K-ended cubic perovskite-type KMgF3(001) with a Fe(110) overlayer was studied in r2SCAN+rVV10, where its interlayer distance at the interface equals 2.63 Å.
Within r2SCAN+rVV10, monolayer ZrSe3 on TaN(100) (remark: the sheet didn't stay whole) is found to have an equilibrium interlayer distance d_eq of 2.56 Å, a work function Φ of the contact of 3.08 eV and a VL shift on addition of the two-dimensional layer of 2.27 eV.
X2 oxyorthosilicate-type Y2SiO5(−111) with an Au(001) overlayer was studied in r2SCAN+rVV10, where its interlayer distance at the interface equals 1.77 Å.
Within r2SCAN+rVV10, rutile-type SnO2(100) with a Pt(111) overlayer is found to have an interlayer distance at the interface of 1.85 Å.
zircon-type YVO4(100) with a W(110) overlayer was studied in r2SCAN+rVV10 (remark: the interface didn't stay intact), where its interlayer distance at the interface equals 1.26 Å.
V(110) on HfO2(101) (tetragonal zirconia structure) was studied in r2SCAN+rVV10, where its interlayer distance at the interface equals 1.30 Å.
Within r2SCAN+rVV10, wolframite-type ZnWO4(010) with a Ru(0001) overlayer is found to have an interlayer distance at the interface of 1.93 Å.
Within r2SCAN+rVV10, rhombohedral trifluoride-type AlF3(10−10) with a CuPd(110) overlayer is found to have an interlayer distance at the interface of 2.51 Å.
thortveitite-type Y2Si2O7(110) with a Ni(111) overlayer was studied in r2SCAN+rVV10, where its interlayer distance at the interface equals 2.07 Å.
Within r2SCAN+rVV10, Ti-ended tetragonal perovskite-type PbTiO3(100) with a Pt(001) overlayer is found to have an interlayer distance at the interface of 2.16 Å.
Within r2SCAN+rVV10, Al2O3(01−12) (corundum type) with a CuPd(110) overlayer is found to have an interlayer distance at the interface of 2.11 Å.
ZrO2(001) (baddeleyite type) with an Au(001) overlayer was studied in r2SCAN+rVV10, where its interlayer distance at the interface equals 2.04 Å.